Simulation summary

compound  space group  theory  max. EO coefficient rij [pm/V]  maximum electro-optic figure of merit n³r [pm/V]  max. EO figure of merit n³r/εr (εr parallel to the field) [pm/V]
rhombohedral In1 S1  R3m  r²SCAN  20.1  740  18.8